Calculated properties

Q: What does PBEsol+DMFT give for CdZnPt<sub>8</sub>Co<sub>2</sub> in I4/mmm (under 15 GPa pressure)?
A: The linear specific heat coefficient γ is 122.9 mJ/(mol K²).

Q: What does DFT-r2SCAN give for La3IrGe3 in C2/m?
A: The E<sub>hull</sub> is 30 meV/atom, the cohesive energy is 5.29 eV atom⁻¹, the density of states at the Fermi energy is 0.64 per eV per atom, the bare Sommerfeld coefficient is 10.57 mJ/(mol K²), the theoretical density is 7.92 g/cm³ and the E<sub>form</sub> (SOC) is -0.924 eV atom⁻¹.

Q: What does DFT-r2SCAN give for NiCN2 in P63/mmc?
A: The isochoric molar heat capacity at 50 K is 6.0 J/(mol K), the isochoric molar heat capacity at 100 K is 24.4 J/(mol K), the isochoric molar heat capacity at 200 K is 52.0 J/(mol K), the isochoric molar heat capacity at 298 K is 65.6 J/(mol K), the isochoric molar heat capacity at 600 K is 83.2 J/(mol K) and the isochoric molar heat capacity at 1000 K is 91.6 J/(mol K).

Q: What does DFT-r2SCAN give for Bi<sub>3</sub>Rh<sub>4</sub>La<sub>2</sub> in Cmce?
A: The E<sub>hull</sub> is 43 meV/atom, the cohesive energy is 4.66 eV atom⁻¹, the density of states at the Fermi energy is 0.62 per eV per atom, the bare Sommerfeld coefficient is 13.23 mJ/(mol K²), the theoretical density is 11.02 g/cm³ and the E<sub>form</sub> (SOC) is -0.560 eV atom⁻¹.